At the r²SCAN level, Cu3B7O13Cl (space group F-43c, #219) shows a conventional cell volume (192 atoms) of 1695 Å³.
At the PBEsol+D3(BJ) level, BaIn2 (space group Fd-3m) shows a volume of the unit cell (24 atoms) of 665.2 Å³.
According to r2SCAN+rVV10, NbCu3Te3S (space group R3m, #160) has a conventional cell volume (hexagonal axes) of 584.6 Å³ and a number of formula units Z of 3.
At the r2SCAN+rVV10 level, InPd3Hf2 (space group P-3m1, #164) shows a volume of the conventional unit cell (12 atoms) of 212.1 Å³.
According to GFN1-xTB (tight binding), Al2Ga6P7As (space group P3m1, #156) has a conventional cell volume of 356.9 Å³ and a number of formula units Z of 1.
At the r²SCAN level, ZnF2 (space group Pbcn) shows a cell volume V (12 atoms) of 136.0 Å³.
According to r²SCAN, GaNi31 (space group I4/mmm, #139) has a unit cell volume of 677.8 Å³ and a number of formula units Z of 2.
At the PET-OMat-S (machine-learned potential) level, PtNi2IrSc2 (space group C2/c, #15) shows a volume of the conventional unit cell of 370.3 Å³ and a number of atoms in the cell of 24.
According to r²SCAN, ZnRhW2 (space group P4mm, #99) has a unit cell volume (80 atoms) of 1180 Å³.
At the r²SCAN level, VZr15O32 (space group P1, #1) shows a volume of the conventional unit cell (48 atoms) of 535.7 Å³.
At the r²SCAN level, Zr3P (space group P42/n) shows a conventional cell volume (Z = 8) of 631.4 Å³ and a volume per atom of 19.73 Å³.
According to r²SCAN, PbSr2 (space group Fm-3m, #225) has a unit cell volume (Z = 4) of 524.0 Å³ and a volume per atom of 43.66 Å³.
At the r2SCAN+U level, VMnZnO4 (space group Imma, #74) shows a unit cell volume of 305.5 Å³, a number of atoms in the cell of 28 and a volume per atom of 10.91 Å³.
At the PBEsol level, V5TaCN5 (space group P3m1, #156) shows a unit cell volume of 106.4 Å³, a number of formula units Z of 1 and a volume per atom of 8.869 Å³.
According to MS0, layered double perovskite Bi2CdCs4Cl12 has a unit cell volume (hexagonal axes, Z = 3) of 1919 Å³ and a volume per atom of 33.66 Å³.
According to BLYP, zinc oxide (ZnO) (space group I4/m, #87) has a unit cell volume of 240.6 Å³ and a number of atoms in the cell of 16.
According to PET-MAD-S 1.6 (machine-learned potential), BiIn4Cu2SbTe4 (space group C222, #21) has a unit-cell volume of 775.6 Å³ and a number of atoms in the cell of 24.
At the r2SCAN+rVV10 level, WIrSe5 (space group P21, #4) shows a cell volume (56 atoms) of 1176 Å³.
At the vdW-DF-cx level, TiZrS6 (space group Pm, #6) shows a cell volume of 154.2 Å³ and a number of atoms in the cell of 8.
According to rev-vdW-DF2, Nb3MoS8 (space group Cm) has a cell volume (Z = 2) of 456.4 Å³ and a volume per atom of 19.02 Å³.
According to r²SCAN, rubidium orthovanadate (Rb3VO4) (space group P21, #4) has a volume of the conventional unit cell (16 atoms) of 322.6 Å³.
According to r2SCAN+U, Rb3AgCu2F9 (space group P-1) has a unit cell volume (Z = 1) of 220.2 Å³ and a volume per atom of 14.68 Å³.
At the rVV10 level, spinel iron chromium sulfide (space group Fd-3m, #227) shows a unit cell volume (56 atoms) of 984.5 Å³.
At the PBEsol level, ScCsO2 (space group I-42d, #122) shows a unit cell volume of 322.1 Å³ and a number of atoms in the cell of 16.